r²SCAN+rVV10 gives La(H2PO2)3·H2O (No. 2) an E_hull of 54 meV atom⁻¹, an E_coh of 4.35 eV/atom and a mass density of 2.69 g/cc.
r²SCAN+U gives Ag2Cu3Cl8 (No. 12) a largest on-site spin moment (sphere-integrated) of 0.58 μ_B.
r2SCAN meta-GGA predicts that Ge has a lattice thermal conductivity along the a axis at 300 K from the Boltzmann transport equation with r2SCAN of 62.39 W/m·K, a BTE-calculated b-direction phonon thermal conductivity κph at 300 K in r2SCAN of 62.39 W/m·K, a lattice thermal conductivity along the c axis at 300 K (BTE, r2SCAN) of 62.39 W/m·K, a κ-weighted median phonon MFP (r2SCAN, BTE, 300 K) of 355.3 nm, an isotope-pure κph at T = 300 K, averaged over directions (BTE, r2SCAN) of 70.80 W/m·K and a 4ph scattering rate Γ_4ph normalised by the total rate for heat-carrying modes at 300 K (BTE with r2SCAN force constants) of 8.2 %. Measurements on it find a thermal conductivity of 0.6 W/(cm K) (diamond, 300 K) and a thermal conductivity of 58.6 W/(m K) (diamond cubic, 298 K).
r2SCAN meta-GGA gives Sc5AgAl4 (P4/mmm) a bare intraband plasma frequency ħω_p of 2.96 eV, a minimum unscreened plasma energy over polarizations of 1.85 eV, a first (lowest) plasmon energy of 13.84 eV, a quasi-static Q_LSPR (−ε1/ε2) at 633 nm of 0.06, a total solar absorptance of an opaque surface of 43 % and a luminous transmittance T_lum for a 10 nm thin film of 21 %.
vdW-DF-cx gives the (100) surface of Pd2Zn3Al2 (C2/m) (8.7 Å film) a mean density of states in a window of roughly ±0.2 eV centred on EF of 0.350 states/eV per atom.
r2SCAN meta-GGA gives ZnBeSeTe (P3m1) a directionally averaged hole effective mass (harmonic mean) of 0.345 mₑ.
r2SCAN meta-GGA gives tetragonal MoSi2 an E_form of -0.5 eV/atom. Experiment gives MoSi2 (I4/mmm) a formation enthalpy of -131.8 kJ/mol, or -0.4553 eV/atom (tetragonal, 298 K).
r2SCAN meta-GGA gives Ba3CaSb2O6 (No. 164) a Drude plasma energy ħΩ_p of 2.14 eV, an rms band velocity at the Fermi level of 3.51 ×10⁵ m/s, a ρλ of 40.2 ×10⁻¹⁶ Ω m², a minimum plasma frequency of 0.79 eV, a maximum plasma frequency of 2.56 eV and an electrical resistivity times electron mean free path (ρ·λ) for transport along the best axis of 28.1 ×10⁻¹⁶ Ω m².
OFR2 predicts that Zr3Ir2PdAl3 (No. 189) has a cell volume per atom of 17 Å3/atom.
r²SCAN+rVV10 predicts that Cs2Li2SiSe4 (P-1) has a Si–Se nearest-neighbor distance of 2.23 Å, a Li–Se nearest-neighbor distance of 2.48 Å and a Cs–Se nearest-neighbor distance of 3.52 Å.
HSE06 hybrid DFT gives CdZn3SeS2Te (No. 8) a mean interatomic distance between sulfur and its 4 nearest neighbouring atoms of 2.438 Å and a mean interatomic distance between selenium and its 4 nearest neighbouring atoms of 2.528 Å.
r²SCAN+U shifted to the HSE06 gap gives Fr2MoF6 (No. 139) a computed onset energy in excess of the band gap Eg of 3.61 eV, a photon energy hν at the 10 per micron onset of direct absorption of 5.97 eV, a coefficient of direct absorption for 589 nm light of 0.00 per μm and an ideal PCE at 0.5 μm absorber thickness (direct transitions only) of 0.0 %.
PET-OMat-S (machine-learned potential) predicts that FeCo3Cu2 (P2/m) has an E_form of 0.1 eV/atom.
r²SCAN with HSE06 band edges gives an oxygen vacancy in Ba2TiSnO6 (No. 225) (remark: further charges may be stable) a zero-phonon energy for hole capture at a centre of charge 0 of 2.55 eV, a Franck–Condon relaxation energy on hole trapping by the 0 charge state of 1.08 eV, an average phonon energy for hole capture in charge state 0 of 59 meV, a lower limit of the Huang-Rhys parameter for hole capture at q = 0 of 18.4, a classical hole capture barrier (q = 0) of 0.50 eV and an emission peak energy for radiative hole capture in charge state 0 of 1.47 eV.
r2SCAN meta-GGA gives Y3RuAu2 (No. 123) an E_form of -0.7 eV/atom.
DFT (PBEsol) predicts that CuCo2Ni (No. 119) has a cell volume per atom of 11 Å3/atom.
r2SCAN meta-GGA predicts that YCo3C (Pm-3m) has an interband contribution to ε2 at 0.5 eV of 10, an interband contribution to ε2 at 0.75 eV of 18, an interband contribution to ε2 at 1 eV of 16, an interband contribution to ε2 at 1.25 eV of 16, an interband contribution to ε2 at 1.5 eV of 17 and an interband contribution to ε2 at 2 eV of 24.
r²SCAN+U predicts that CdNiF4 (No. 65) has an average QTAIM atomic volume of Cd of 14.0 Å^3, an average QTAIM atomic volume of Ni of 9.3 Å^3 and an average QTAIM atomic volume of F of 13.9 Å^3.
r²SCAN+rVV10 predicts that C13H10N2O4 (P-1) has a hydrostatic pressure coefficient of the energy gap of -184 meV/GPa, a computed band gap volume deformation potential of 2.34 eV, a computed change in the smallest direct energy gap per unit volumetric strain of 2.18 eV and a bulk modulus (K) of 12.7 GPa.
r²SCAN+rVV10 with HSE06 band edges gives a bromine atom occupying a sulfur lattice site in rhombohedral BS an E(+1/0) - E_VBM of 1.73 eV, an E_CBM - E(+1/0) of 1.22 eV, an E(0/−2) - E_VBM of 2.40 eV and an E_CBM - E(0/−2) of 0.56 eV.
r²SCAN+rVV10 gives C28H36N2O4S2 (No. 2) an average QTAIM atomic volume of C of 8.5 Å^3, an average QTAIM atomic volume of H of 6.6 Å^3, an average QTAIM atomic volume of O of 17.8 Å^3, an average QTAIM atomic volume of N of 11.1 Å^3 and an average QTAIM atomic volume of S of 22.8 Å^3.
r2SCAN meta-GGA predicts that YMg5Au6 (No. 10) has a Drude plasma energy ħΩ_p of 5.98 eV, an rms band velocity at the Fermi level of 8.77 ×10⁵ m/s, a ρλ of 12.7 ×10⁻¹⁶ Ω m², a minimum plasma frequency of 5.32 eV, a maximum plasma frequency of 6.39 eV and an electrical resistivity times electron mean free path (ρ·λ) for transport along the best axis of 11.6 ×10⁻¹⁶ Ω m².
r²SCAN+U gives Ca3Ge3Mo2O12 (No. 230) a cell volume per atom of 12 Å3/atom.
r²SCAN with HSE06 band edges gives Eu on Zn's site in zinc-blende ZnSe (F-43m) (remark: further charges may be stable) a number of unpaired electrons in the +1 charge state of 6 and a number of unpaired electrons in the 0 charge state of 7.
DFT (PBEsol) gives a scandium atom occupying an yttrium lattice site in orthorhombic perovskite YGaO3 (1 in 8) a ΔE_sub of 0.7 eV.
r2SCAN meta-GGA gives the (150) surface of HfZr2CN2 (No. 71) a surface energy σ of 1.9 J/m^2.
DFT-LDA gives NiSbO2 (C2221) a computed energy band gap of 0.0 eV.
r2SCAN meta-GGA predicts that TlH2PO4 (No. 14) has a CBM effective mass of 0.98 mₑ.
HSE06 hybrid DFT predicts that BaRuZn2Ge (No. 123) has a computed energy band gap of 0.0 eV.
HSE06 hybrid DFT gives Zn2Si (No. 225) a cell volume per atom of 17 Å3/atom.
r2SCAN meta-GGA predicts that K4PaTa3O12 (No. 229) has an E_hull of 33 meV atom⁻¹, an E_coh of 6.39 eV/atom, a mass density of 6.83 g/cc and a formation energy E_f calculated with spin–orbit coupling (SOC) of -3.008 eV/atom.
vdW-DF-cx gives antifluorite K2ReCl6 (Fm-3m) (remark: not the ground state) a computed energy band gap of 0.8 eV.